First-principles data

DD-r2SCANH predicts that calcium ferrite-type NaAlSiO<sub>4</sub> has an excess of the least direct gap over the band gap by DD-r2SCANH of 0.00 eV. DD-r2SCANH with spin-orbit coupling predicts that MoO<sub>3</sub> (molybdenum(VI) oxide) (space group P31c, trigonal) has an excess of the least direct gap over the band gap by DD-r2SCANH of 0.08 eV. DD-r2SCANH with spin-orbit coupling predicts that SrMg2P2 (space group P-3m1) has an excess of the least direct gap over the band gap by DD-r2SCANH of 0.88 eV. DD-r2SCANH predicts that cubic potassium fluorosilicate has an excess of the least direct gap over the band gap by DD-r2SCANH of 0.00 eV. DD-r2SCANH with spin-orbit coupling gives cadmium iodide (CdI) (space group P-3m1, trigonal) an excess of the least direct gap over the band gap by DD-r2SCANH of 0.00 eV. DD-r2SCANH with spin-orbit coupling predicts that K2TlAs5S9 (space group P1) has an excess of the least direct gap over the band gap by DD-r2SCANH of 0.03 eV. DD-r2SCANH with spin-orbit coupling gives bismuth sulfide (Bi<sub>2</sub>S<sub>11</sub>) (space group Pmn2<sub>1</sub>, orthorhombic) an excess of the least direct gap over the band gap by DD-r2SCANH of 0.20 eV. DD-r2SCANH with spin-orbit coupling gives copper scandium sulfide (CuScS<sub>2</sub>) (space group P3m1, trigonal) an excess of the least direct gap over the band gap by DD-r2SCANH of 0.73 eV. DD-r2SCANH with spin-orbit coupling gives magnesium niobium nitride (Mg<sub>2</sub>NbN<sub>3</sub>) (space group Cc, monoclinic) an excess of the least direct gap over the band gap by DD-r2SCANH of 0.22 eV. DD-r2SCANH gives wurtzite BeO (space group P63mc) an excess of the least direct gap over the band gap by DD-r2SCANH of 0.00 eV. DD-r2SCANH with spin-orbit coupling gives GaTaO<sub>4</sub> (gallium tantalate) (space group Pc, monoclinic) an excess of the least direct gap over the band gap by DD-r2SCANH of 0.03 eV. DD-r2SCANH with spin-orbit coupling gives aragonite-type strontium carbonate an excess of the least direct gap over the band gap by DD-r2SCANH of 0.02 eV. DD-r2SCANH with spin-orbit coupling gives RbBr<sub>3</sub> (rubidium tribromide) (space group R-3m, rhombohedral) an excess of the least direct gap over the band gap by DD-r2SCANH of 0.29 eV. DD-r2SCANH with spin-orbit coupling predicts that Li2CaHfF8 (space group I-4) has an excess of the least direct gap over the band gap by DD-r2SCANH of 0.05 eV. DD-r2SCANH with spin-orbit coupling predicts that Zn<sub>4</sub>BAsO<sub>4</sub> (space group I-4, tetragonal) has an excess of the least direct gap over the band gap by DD-r2SCANH of 0.25 eV. DD-r2SCANH with spin-orbit coupling predicts that half-Heusler ScPtSb has an excess of the least direct gap over the band gap by DD-r2SCANH of 0.40 eV.